Simulation summary

rSCAN predicts that Ba2GeSe4 [P21/m] has a calculated smallest direct gap of 1.890 eV.
r2SCAN predicts that SrLa2Zn9 [R-3m] has a reflectance (450 nm) of 64 %, a reflectance (550 nm) of 64 %, a reflectance (633 nm) of 63 % and a reflectance (650 nm) of 63 %.
LDA predicts that LaSH [P-6m2] (at 9 GPa) has a hole mass (harmonic mean over directions) of 0.374 m_e.
r2SCAN gives PtS₂Sr [Cmcm] a density of 6.04 g/cm³, an energy above competing phases of 160 meV/atom and a cohesive energy of 4.69 eV/atom.
rVV10 gives BaBi₂O₄ [C2/m] (under 4.5 GPa) a lowest optical phonon at the zone centre (negative if imaginary) of 43.96 cm⁻¹.
r2SCAN+rVV10 predicts that CsYSe4 [P4/nbm] has a volume of 29.2 Å³ per atom.
r2SCAN predicts that PbPtZr [F4̄3m] has a density of 12.14 g/cm³, an energy above competing phases of -80 meV/atom and a cohesive energy of 5.61 eV/atom.
r2SCAN predicts that CuS₂Tb [P2₁/c] (at 300 kelvin) has a median free path (heat carriers) of 38 nm, a median speed (heat carriers) of 2.5 km/s and a median lifetime (heat carriers) of 15 ps.